crystal & space group & case & theory & remark & E$_{vac}$ − E$_F$ [eV] & measured \\
\hline
cubic double perovskite barium magnesium rhenium oxide & - & (100)-oriented surface, MgReO$_4$ termination above O & DFT-r2SCAN & - & 3.75 & - \\
TiPdGe & P-62m & (10-10) surface, ending in half a plane of Pd over TiPdGe & DFT-r2SCAN & - & 4.53 & - \\
CV$_2$ & - & slab cut parallel to the (110) plane, around 7 angstroms thick, outermost vanadium swapped out for chromium & TASK & doubtful & 3.27 & - \\
MnCo$_2$B & Pnma & (201)-oriented surface & DFT-r2SCAN & - & 4.40 & - \\
YScPt$_2$Ga$_4$ & Amm2 & (100)-oriented surface, half a layer of YPt termination above Ga & DFT-r2SCAN & - & 3.25 & - \\
CaLa$_5$In$_3$ & P-62m & (10-11)-oriented surface, In termination above La & DFT-r2SCAN & - & 3.09 & - \\
GdCoSi$_3$ & I4mm & (101)-oriented surface, Gd termination above Si & DFT-r2SCAN & - & 2.49 & - \\
Ca$_2$MgNi$_2$ & Immm & (101)-oriented surface, Ca termination above 2 Ni & DFT-r2SCAN & - & 2.44 & - \\
Ti$_4$MnIr & - & slab cut parallel to the (110) plane, around 8 angstroms thick, outermost iridium swapped out for cobalt & DFT-PBEsol & - & 4.16 & - \\
CrRh2 & P-62m & (10-10) surface, 12.2 Å film & DFT-PBEsol & - & 4.90 & - \\
americium oxybromide & - & 2D sheet & DFT-r2SCAN & doubtful & 5.30 & - \\
Sm$_3$TiSb$_5$ & P6$_3$/mcm & (11-20)-oriented surface & DFT-r2SCAN & - & 3.66 & - \\
Rb$_2$Zn$_2$Sb$_2$I & I4/mmm & (105)-oriented surface & DFT-r2SCAN & - & 3.70 & - \\
Rh3ZnIn3 & R-3m & (10-11) surface, ending in RhIn2 over Rh2ZnIn & DFT-r2SCAN & - & 4.54 & - \\
Cr2B & I4/mcm & (111) surface, no spin & DFT-r2SCAN & - & 4.40 & Cr2B (phase not stated): work function = 2.58 eV (298 K) \\
LaY$_2$Ni$_4$Zn$_2$ & C2/m & (010)-oriented surface, LaY$_2$Ni$_4$Zn$_2$ termination above LaY$_2$Ni$_4$Zn$_2$ & DFT-r2SCAN & - & 3.42 & - \\